Q: What does DFT (r2SCAN) give for Ac1 Cu1 O1 S1 (space group P4/nmm)?
A: The total magnetic moment is 0.00 μB/formula unit.

Q: What does r²SCAN+rVV10 give for LiWO$_{3}$(OH)·H$_{2}$O (space group P1)?
A: The total magnetic moment is 0.00 μB/formula unit.

Task: estimate the DFT (r2SCAN) result for ZnGa2SnN4 (space group Pmn21).
Answer: total magnetic moment 0.00 μB/formula unit

Task: estimate the DFT-PBEsol result for Co3 Cu2 Ta1 (space group Cm) (remark: another spin order may be lower).
Answer: total magnetic moment 2.30 μB/formula unit

Task: estimate the DFT (r2SCAN) result for TaCo2B (space group P21/c).
Answer: total magnetic moment 0.00 μB/formula unit

Task: estimate the r²SCAN+U result for Ca1 Mn5 O18 Y6 (space group P1).
Answer: total magnetic moment 19.00 μB/formula unit

Task: estimate the DFT (r2SCAN) result for K1 Na2 Sb4 Zn2 (space group P4/nmm).
Answer: total magnetic moment 0.00 μB/formula unit

Q: What does DFT (r2SCAN) give for Be1 Ge1 Ho1 (space group P6$_{3}$/mmc) (remark: 4f moments left out)?
A: The total magnetic moment is 0.00 μB/formula unit.

Q: What does DFT (r2SCAN) give for alpha-magnesium sulfate?
A: The total magnetic moment is 0.00 μB/formula unit.

Q: What does r²SCAN+rVV10 give for Au2 Ba1 Sn2 (space group P4/nmm)?
A: The total magnetic moment is 0.00 μB/formula unit.

Q: What does DFT-PBEsol give for Co1 Rh1 (space group Fd-3m) (remark: another spin order may be lower)?
A: The total magnetic moment is 2.24 μB/formula unit.

Task: estimate the DFT (r2SCAN) result for Mg1 O4 Sr1 Ti1 (space group P4/nmm).
Answer: total magnetic moment 0.00 μB/formula unit

Q: What does DFT (r2SCAN) give for Pd6Au3Ga (space group P21/m)?
A: The total magnetic moment is 0.00 μB/formula unit.

Q: What does DFT-PBE give for Cs1 Cu6 P2 (space group P4/mmm)?
A: The total magnetic moment is 0.00 μB/formula unit.

Task: estimate the DFT (r2SCAN) result for alpha-potassium tetrabromozincate.
Answer: total magnetic moment 0.00 μB/formula unit

Q: What does r²SCAN+D4 give for 1T-ZrS2 (space group P-3m1)?
A: The total magnetic moment is 0.00 μB/formula unit.

Task: estimate the DFT (r2SCAN) result for Y3VBe2B12 (space group Pbam).
Answer: total magnetic moment 0.00 μB/formula unit

Q: What does DFT (r2SCAN) give for Er1 O9 Ta3 (space group P2$_{1}$/m) (remark: 4f moments left out)?
A: The total magnetic moment is 0.00 μB/formula unit.

Q: What does DFT-PBEsol give for Mn4 Ta1 Zr1 (space group F-43m) (remark: another spin order may be lower)?
A: The total magnetic moment is 2.79 μB/formula unit.

Q: What does DFT (r2SCAN) give for Ba2 Ga1 Ge1 N1 (space group P2$_{1}$/m)?
A: The total magnetic moment is 0.00 μB/formula unit.

Task: estimate the vdW-DF-cx result for O5 Pb2 W1 (space group P4mm).
Answer: total magnetic moment 0.00 μB/formula unit

Task: estimate the r²SCAN+rVV10 result for TlAsF6 (space group R-3).
Answer: total magnetic moment 0.00 μB/formula unit

Q: What does DFT (r2SCAN) give for B8 Hg9 Pr4 Rh12 Ru3 (space group Cmmm) (remark: 4f moments left out)?
A: The total magnetic moment is 0.00 μB/formula unit.

Task: estimate the DFT (r2SCAN) result for W5InB18 (space group P3m1).
Answer: total magnetic moment 0.00 μB/formula unit